Simulation summary

| formula | space group | case | functional | degree of spin polarisation around EF [%] | maximum spin magnetic moment on a single atom [μ_B] |
|---|---|---|---|---|---|
| NbSi4V3Y4 | I-42m | - | PBEsol | 4.76 | 0.187 |
| Ni4Pd4Rh | - | slab cut parallel to the (100) plane, about 8 Å thick (on the ordered crystal's own axes) | PBEsol | -54.39 | 0.951 |